DFT results

Calculations on DyTl (Pm-3m) with r2SCAN (remark: 4f levels left out) yield a distance to the convex hull of 16 meV per atom, a DOS at EF of 0.69 per eV per atom, an unenhanced Sommerfeld coefficient γ of 3.26 mJ/(mol K²), a mass density of 11.42 g/cm3 and a SOC-corrected formation energy of -0.498 eV/atom.

Calculations on Nb₂CrMn (P4/mmm, tetragonal) with r2SCAN yield a distance to the convex hull of 102 meV per atom, a crystal binding energy relative to isolated atoms of 4.81 eV/atom, a DOS at EF of 0.46 per eV per atom, an unenhanced Sommerfeld coefficient γ of 4.32 mJ/(mol K²) and a mass density of 8.35 g/cm3.

Calculations on CaNiRuAs₂ (I4̄m2, tetragonal) with r2SCAN yield a distance to the convex hull of 70 meV per atom, a crystal binding energy relative to isolated atoms of 4.41 eV/atom, a DOS at EF of 0.58 per eV per atom, an unenhanced Sommerfeld coefficient γ of 6.80 mJ/(mol K²) and a mass density of 6.49 g/cm3.

Calculations on Ca2RuGa2 (Immm) with r2SCAN yield a distance to the convex hull of 45 meV per atom, a crystal binding energy relative to isolated atoms of 3.64 eV/atom, a DOS at EF of 0.52 per eV per atom, an unenhanced Sommerfeld coefficient γ of 6.15 mJ/(mol K²) and a mass density of 4.84 g/cm3.

Calculations on TiGaAl (P6̄m2, hexagonal) (with the lattice vectors of ScGaAl) with PBEsol+DMFT yield an electronic specific heat coefficient Cel/T of 6.189 mJ/(mol K²).

Calculations on Ta₂MnAl₃ (P6₃/mmc, hexagonal) with r2SCAN yield a distance to the convex hull of 0.0 meV per atom, a crystal binding energy relative to isolated atoms of 5.35 eV/atom, a DOS at EF of 0.47 per eV per atom, an unenhanced Sommerfeld coefficient γ of 6.60 mJ/(mol K²), a mass density of 9.05 g/cm3 and a SOC-corrected formation energy of -0.365 eV/atom.

With r²SCAN+rVV10, we obtain for CuS₂F (C222₁, orthorhombic) a distance to the convex hull of 36 meV per atom, a crystal binding energy relative to isolated atoms of 3.53 eV/atom, a DOS at EF of 0.12 per eV per atom, an unenhanced Sommerfeld coefficient γ of 1.12 mJ/(mol K²) and a mass density of 3.87 g/cm3.

Calculations on CaZn₁₀In (Pmmm, orthorhombic) with r2SCAN yield a distance to the convex hull of 110 meV per atom, a crystal binding energy relative to isolated atoms of 1.70 eV/atom, a DOS at EF of 0.30 per eV per atom, an unenhanced Sommerfeld coefficient γ of 8.4 mJ/(mol K²) and a mass density of 6.59 g/cm3.

With r2SCAN, we obtain for Ca₃Zn₈In₃ (Immm, orthorhombic) a distance to the convex hull of 58 meV per atom, a crystal binding energy relative to isolated atoms of 2.11 eV/atom, a DOS at EF of 0.38 per eV per atom, an unenhanced Sommerfeld coefficient γ of 12.7 mJ/(mol K²) and a mass density of 5.78 g/cm3.

Calculations on Ag₂GaSbS₄ (Pmn2₁, orthorhombic) with r2SCAN yield a Cv(50 K) of 73.6 J/(mol K), a Cv(100 K) of 125.6 J/(mol K), a Cv(200 K) of 171.2 J/(mol K), a Cv(298 K) of 185.6 J/(mol K), a Cv(600 K) of 196.0 J/(mol K) and a Cv(1000 K) of 198.4 J/(mol K).

Calculations on Y2TaRh4Ge3 (P-4m2) with r2SCAN yield a distance to the convex hull of 41 meV per atom, a crystal binding energy relative to isolated atoms of 5.83 eV/atom, a DOS at EF of 0.51 per eV per atom, an unenhanced Sommerfeld coefficient γ of 11.9 mJ/(mol K²), a mass density of 9.17 g/cm3 and a SOC-corrected formation energy of -0.871 eV/atom.

With r²SCAN+U, we obtain for MnFeTi(PO₄)₃ (R3c, rhombohedral) a Cv(50 K) of 41 J/(mol K), a Cv(100 K) of 117 J/(mol K), a Cv(200 K) of 229 J/(mol K), a Cv(298 K) of 295 J/(mol K), a Cv(600 K) of 389 J/(mol K) and a Cv(1000 K) of 425 J/(mol K).

With r²SCAN, harmonic, we obtain for Mg₂ScO₃ (Immm, orthorhombic) an upper-to-lower edge frequency ratio of the lowest phonon band gap (r2SCAN, 1 if no gap) of 1, a zero-point energy (r2SCAN) of 66.7 meV per atom and a r2SCAN vibrational entropy at 298 K of 94.2 J/(mol K).

Calculations on SnGeTe2 (R3m) with r²SCAN+rVV10 yield a Cv(50 K) of 55.6 J/(mol K), a Cv(100 K) of 83.2 J/(mol K), a Cv(200 K) of 95.2 J/(mol K), a Cv(298 K) of 97.6 J/(mol K), a Cv(600 K) of 99.2 J/(mol K) and a Cv(1000 K) of 99.6 J/(mol K).

Calculations on VSnS2Se2 (Pm) (at 6 GPa) with PBEsol+DMFT yield an electronic specific heat coefficient Cel/T of 21.078 mJ/(mol K²).

With r2SCAN, we obtain for RbPdH₃ (P6₃/mmc, hexagonal) a distance to the convex hull of 36 meV per atom, a crystal binding energy relative to isolated atoms of 2.61 eV/atom, a DOS at EF of 0.09 per eV per atom, an unenhanced Sommerfeld coefficient γ of 1.05 mJ/(mol K²) and a mass density of 3.99 g/cm3.